Within r²SCAN+rVV10, cubic C (100) covered by post-perovskite CaPtO₃ (110) is found to have a work of separation of 3.63 J/m², a shortest distance across of 1.31 Å and an interface dipole of -0.633 eV.
Within r²SCAN+rVV10, Fm-3m Ca(111) on P42/n Nb3Si(110) is found to have a work of separation of 2.22 J/m², a shortest distance across of 3.08 Å and a contact potential of -1.37 eV.
rhombohedral MgCN₂ (112̄0) covered by hexagonal Pt₂B (0001) was studied in r²SCAN+rVV10 (remark: this method failed a lab check: work of separation), where its work of separation equals 1.20 J/m².
Within r²SCAN+rVV10, t-HfO₂ (101) covered by cubic Laves phase NdMg₂ (111) (remark: this method failed a lab check: work of separation) is found to have a work of separation of 1.55 J/m².
body-centered cubic K (110) covered by hexagonal YSi₂ (112̄0), fit 3 was studied in r²SCAN+rVV10, where its work of separation equals 0.685 J/m², its shortest distance across equals 3.25 Å and its contact potential equals 1.29 eV.
face-centered cubic Pt (111) covered by hexagonal TaS₂ (0001), fit 2 was studied in r²SCAN+rVV10, where its work of separation equals 1.62 J/m², its shortest distance across equals 2.35 Å and its contact potential equals 0.182 eV.
Within r²SCAN+rVV10, orthorhombic MgB₇ (011) covered by tetragonal TiAl₃ (112) (remark: this method failed a lab check: work of separation) is found to have a work of separation of 3.08 J/m².
Within r²SCAN+rVV10, rhombohedral CaPtF₆ (011̄2) covered by cubic SrTiO₃ (110) is found to have a work of separation of 1.06 J/m², a shortest distance across of 2.19 Å and an interface dipole of -0.29 eV.
Fm-3m Yb(111) on R-3m YOF(0001) was studied in r²SCAN+rVV10 (remark: this method failed a lab check: work of separation), where its work of separation equals 0.932 J/m².
Within r²SCAN+rVV10, cubic SrZrO₃ (100) covered by face-centered cubic Pt (100) (remark: this method failed a lab check: work of separation) is found to have a work of separation of 1.80 J/m².
Within r²SCAN+rVV10, FeB-type TiB (210) with a TiN (001) overlayer (remark: the interface didn't stay intact) is found to have a work of separation of 2.14 J/m², a work of adhesion (at most twice the metal's surface energy) of 2.14 J/m², a contact angle of 79 degrees and a spacing of 1.38 Å.
F-43m GaP(110) on P63/mmc MoS2(0001) was studied in r²SCAN+rVV10, where its work of separation equals 0.27 J/m², its shortest distance across equals 3.37 Å and its interface dipole equals -0.08 eV.
Within r²SCAN+rVV10, rhombohedral perovskite-type LaAlO₃ (101̄0) with an In (101) overlayer (remark: this method failed a lab check: a work of adhesion's change between two substrates) is found to have a work of separation of 0.69 J/m² and a work of adhesion (at most twice the metal's surface energy) of 0.69 J/m².
tetragonal ZnSiAs₂ (100) covered by cubic ZnSe (100), fit 3 was studied in r²SCAN+rVV10, where its work of separation equals 2.41 J/m² and its shortest distance across equals 2.37 Å.
Within r²SCAN+rVV10, tetragonal MoO₂ (101) covered by cubic LaPt₂ (111) is found to have a work of separation of 4.30 J/m², a shortest distance across of 2.33 Å and a contact potential of -1.12 eV.
Within r²SCAN+rVV10, rhombohedral CaSnF₆ (011̄2) covered by cubic TiN (100) (remark: this method failed a lab check: work of separation) is found to have a work of separation of 1.00 J/m².
Within r²SCAN+rVV10, wurtzite-kesterite Ag₂ZnSiS₄ (010) covered by tetragonal NbP (103) (remark: this method failed a lab check: work of separation) is found to have a work of separation of 0.799 J/m².
Within r²SCAN+rVV10, rock salt-type NaCl (001) with a Zr (0001) overlayer (remark: this method failed a lab check: a work of adhesion's change between two substrates) is found to have a work of separation of 0.580 J/m², a work of adhesion (at most twice the metal's surface energy) of 0.580 J/m² and a contact angle of 135 degrees.
Within r²SCAN+rVV10, Fm-3m Al(111) on Cmcm La3TaO7(110), fit 4 (remark: this method failed a lab check: work of separation) is found to have a work of separation of 1.02 J/m².
tetragonal AlInP₂ (112) [zincblende (110)] covered by tetragonal InGaSb₂ (100) [zincblende (110)] was studied in r²SCAN+rVV10, where its work of separation equals 0.83 J/m², its shortest distance across equals 2.30 Å and its interface dipole equals -0.45 eV.
Within r²SCAN+rVV10, cubic InSb (110) covered by face-centered cubic Pt (110) (remark: this method failed a lab check: work of separation) is found to have a work of separation of 2.77 J/m².
Within r²SCAN+rVV10, orthorhombic P (010) covered by monoclinic Y₂GeO₅ (201̄) is found to have a work of separation of 0.288 J/m², a shortest distance across of 1.71 Å and an interface dipole of -1.38 eV.
orthorhombic SnS (100) covered by rhombohedral RbErO₂ (101̄4) was studied in r²SCAN+rVV10, where its work of separation equals 0.57 J/m², its shortest distance across equals 2.17 Å and its interface dipole equals -1.95 eV.
hexagonal MoSe₂ (0001) covered by rhombohedral RbIO₃ (112̄0) was studied in r²SCAN+rVV10, where its work of separation equals 0.254 J/m², its shortest distance across equals 2.92 Å and its interface dipole equals 0.0586 eV.